Simulation summary

ordered MnAs0.5Sb0.5 (P-6m2, #187) | PBEsol+DMFT | largest long-lived d-shell local moment in the paramagnetic state 3.362 μ_B | instantaneous d-shell moment (maximum over sites) 3.546 μ_B
PdCs2H6 (Fm-3m, #225) | PBEsol+DMFT | largest long-lived d-shell local moment in the paramagnetic state 0.031 μ_B | instantaneous d-shell moment (maximum over sites) 0.833 μ_B
Ag2Cr (Cmcm, #63), on the lattice of CrPt2 | PBEsol+DMFT | largest long-lived d-shell local moment in the paramagnetic state 4.399 μ_B | instantaneous d-shell moment (maximum over sites) 4.473 μ_B
NbGe2 (I4/mmm, #139) | PBEsol+DMFT | largest long-lived d-shell local moment in the paramagnetic state 0.060 μ_B | instantaneous d-shell moment (maximum over sites) 1.732 μ_B | quasiparticle mass renormalisation 1.073
W2MoC (Cmcm, #63) | PBEsol+DMFT | largest long-lived d-shell local moment in the paramagnetic state 0.072 μ_B | instantaneous d-shell moment (maximum over sites) 1.742 μ_B | quasiparticle mass renormalisation 1.039
Bi3CoMn (Cmmm, #65) | PBEsol+DMFT | largest long-lived d-shell local moment in the paramagnetic state 3.862 μ_B | instantaneous d-shell moment (maximum over sites) 3.948 μ_B
Co2Cu3Mo (P-6m2, #187) | PBEsol+DMFT | largest long-lived d-shell local moment in the paramagnetic state 1.156 μ_B | instantaneous d-shell moment (maximum over sites) 1.746 μ_B | quasiparticle mass renormalisation 3.021
NbPtCu4 (F-43m) | PBEsol+DMFT | largest long-lived d-shell local moment in the paramagnetic state 0.152 μ_B | instantaneous d-shell moment (maximum over sites) 1.780 μ_B | quasiparticle mass renormalisation 1.054
LuCuO3 (R-3c) | PBEsol+DMFT | largest long-lived d-shell local moment in the paramagnetic state 0.127 μ_B | instantaneous d-shell moment (maximum over sites) 0.951 μ_B | quasiparticle mass renormalisation 1.348
TiGe (Pnma, #62) | PBEsol+DMFT | largest long-lived d-shell local moment in the paramagnetic state 0.076 μ_B | instantaneous d-shell moment (maximum over sites) 1.645 μ_B | quasiparticle mass renormalisation 1.160
CoIrLaP2 (I-4m2, #119) | PBEsol+DMFT | largest long-lived d-shell local moment in the paramagnetic state 0.269 μ_B | instantaneous d-shell moment (maximum over sites) 1.402 μ_B
Y4RuCo (I422) | PBEsol+DMFT | largest long-lived d-shell local moment in the paramagnetic state 0.156 μ_B | instantaneous d-shell moment (maximum over sites) 1.457 μ_B | quasiparticle mass renormalisation 1.080
Co2Ni7 (P-31m), (11-20) surface, 4.2 Å film | PBEsol+DMFT | largest long-lived d-shell local moment in the paramagnetic state 1.366 μ_B | instantaneous d-shell moment (maximum over sites) 1.786 μ_B | quasiparticle mass renormalisation 3.457
Ni2PtRh (I-4m2, #119), (100)-oriented surface, 5.5 Å film | PBEsol+DMFT | largest long-lived d-shell local moment in the paramagnetic state 0.549 μ_B | instantaneous d-shell moment (maximum over sites) 1.290 μ_B | quasiparticle mass renormalisation 2.050
HfTaTi2O8 (C2/m), on the lattice of HfTaNb2O8 | PBEsol+DMFT | largest long-lived d-shell local moment in the paramagnetic state 0.419 μ_B | instantaneous d-shell moment (maximum over sites) 1.228 μ_B | quasiparticle mass renormalisation 1.616
Al2FeSi (P63/mmc, #194) | PBEsol+DMFT | largest long-lived d-shell local moment in the paramagnetic state 0.114 μ_B | instantaneous d-shell moment (maximum over sites) 1.597 μ_B | quasiparticle mass renormalisation 1.157